r²SCAN+rVV10 with HSE06 band edges gives a NaCl(110) [Fm$\bar{3}$m]/TlI(001) [Cmcm] junction, fit 2 a valence band discontinuity ΔE$_v$ (positive if higher in NaCl) of -2.13 eV and a conduction band discontinuity ΔE$_c$ (positive if higher in NaCl) of 2.31 eV.
r²SCAN+rVV10 with HSE06 band edges predicts that an YF$_3$(010) [Pnma]/AuBr(001) [P4$_2$/ncm] junction has a valence band discontinuity ΔE$_v$ (positive if higher in YF$_3$) of -4.96 eV and a conduction band discontinuity ΔE$_c$ (positive if higher in YF$_3$) of 2.85 eV.
r²SCAN+rVV10 with HSE06 band edges gives a CuAlSe$_2$(110) [I$\bar{4}$2d]/SrN$_2$O$_6$(110) [Pa$\bar{3}$] junction a valence band discontinuity ΔE$_v$ (positive if higher in CuAlSe$_2$) of 4.45 eV and a conduction band discontinuity ΔE$_c$ (positive if higher in CuAlSe$_2$) of 0.980 eV.
r²SCAN+rVV10 with HSE06 band edges gives a BaF$_2$(110) [Fm$\bar{3}$m]/CuInO$_2$(01$\bar{1}$2) [R$\bar{3}$m] junction a valence band discontinuity ΔE$_v$ (positive if higher in BaF$_2$) of -3.69 eV and a conduction band discontinuity ΔE$_c$ (positive if higher in BaF$_2$) of 3.46 eV.
r²SCAN+rVV10 with HSE06 band edges gives Pna21 ZnSiN2(100) on P63mc GaN(10-10) a valence band discontinuity ΔE$_v$ (positive if higher in ZnSiN$_2$) of -0.51 eV and a conduction band discontinuity ΔE$_c$ (positive if higher in ZnSiN$_2$) of 1.17 eV.
r²SCAN+rVV10 with HSE06 band edges predicts that Ama2 Sr2GeSe4(100) on Fm-3m CaF2(110) has a valence band discontinuity ΔE$_v$ (positive if higher in Sr$_2$GeSe$_4$) of 4.49 eV and a conduction band discontinuity ΔE$_c$ (positive if higher in Sr$_2$GeSe$_4$) of -2.37 eV.
r²SCAN+rVV10 with HSE06 band edges predicts that a PbTiO$_3$(100) [P4mm]/CuI(110) [F$\bar{4}$3m] junction has a valence band discontinuity ΔE$_v$ (positive if higher in PbTiO$_3$) of -1.38 eV and a conduction band discontinuity ΔE$_c$ (positive if higher in PbTiO$_3$) of -1.08 eV.
r²SCAN+rVV10 with HSE06 band edges gives a Cu$_2$S(102) [P4$_3$2$_1$2]/Ge(111) [Fd$\bar{3}$m] junction, fit 2 a valence band discontinuity ΔE$_v$ (positive if higher in Cu$_2$S) of -0.805 eV and a conduction band discontinuity ΔE$_c$ (positive if higher in Cu$_2$S) of -0.159 eV.
r²SCAN+rVV10 with HSE06 band edges gives an Al$_2$O$_3$(01$\bar{1}$2) [R$\bar{3}$c]/IrF$_3$(01$\bar{1}$2) [R$\bar{3}$c] junction, fit 3 a valence band discontinuity ΔE$_v$ (positive if higher in Al$_2$O$_3$) of -2.24 eV and a conduction band discontinuity ΔE$_c$ (positive if higher in Al$_2$O$_3$) of 2.72 eV.
r²SCAN+rVV10 with HSE06 band edges gives a ScAuSn(110) [F$\bar{4}$3m]/Ga$_2$AsP(100) [P$\bar{4}$m2] [zincblende (110)] junction a valence band discontinuity ΔE$_v$ (positive if higher in ScAuSn) of 0.961 eV and a conduction band discontinuity ΔE$_c$ (positive if higher in ScAuSn) of -0.643 eV.
r²SCAN+rVV10 with HSE06 band edges predicts that P4/nmm BaHCl(001) on P4/nmm BaHBr(001) has a valence band discontinuity ΔE$_v$ (positive if higher in BaHCl) of -0.514 eV and a conduction band discontinuity ΔE$_c$ (positive if higher in BaHCl) of -0.160 eV.
r²SCAN+rVV10 with HSE06 band edges predicts that a PrOI(001) [P4/nmm]/Ge$_3$N$_4$(10$\bar{1}$0) [P31c] junction (remark: 4f levels left out) has a valence band discontinuity ΔE$_v$ (positive if higher in PrOI) of -1.11 eV and a conduction band discontinuity ΔE$_c$ (positive if higher in PrOI) of -0.610 eV.